First-principles data

## Ti2RuIr (P4/mmm)
r2SCAN meta-GGA results
calculated band gap with SOC: 0.00 eV

## Zn₄O₃S (Pmn2₁, No. 31)
r2SCAN meta-GGA results
magnetic moment: 0.00 μB/atom

## WSe₃O₁₂ (C2, No. 5), under uniaxial strain of +2% in the [001] direction
r2SCAN meta-GGA results
E_strained − E_unstrained: 2.633 meV atom⁻¹
stress along the uniaxial loading direction (positive for tension): 4.658 GPa

## amorphous 88.3SiO₂·11.7Al₂O₃
HSE06 hybrid DFT results
remark: a learned potential made the glass
calculated Eg including tail states: 5.995 eV